First-principles data

When ZnNbF$_{6}$ [P$\bar{1}$] is calculated with r2SCAN, the density is 4.14 g/cm³, the energy above competing phases is 33 meV/atom and the cohesive energy is 4.63 eV/atom.